First-principles data

Compound; Space group; Method; Unit cell volume [Å³]; Number of atoms in the cell
MgTa2N4; P63mc; r²SCAN; 334.9; 28